Q: What does GGA-PBEsol give for Ag2CuSbO4 (P1)?
A: The unit cell volume is 113.3 Å³ and the number of formula units Z is 1.

Task: estimate the r²SCAN result for LaSnTaO<sub>6</sub> (P2<sub>1</sub>/c, no. 14).
Answer: cell volume (Z = 4) 477.7 Å³

Task: estimate the r2SCAN+rVV10 result for C<sub>10</sub>H<sub>9</sub>BrO<sub>2</sub> (P-1, no. 2).
Answer: unit cell volume 436.9 Å³ and number of formula units Z 2

Task: estimate the r²SCAN result for KNaLiP (P-3m1, no. 164).
Answer: unit cell volume 190.3 Å³, number of atoms in the cell 8 and volume per atom 23.79 Å³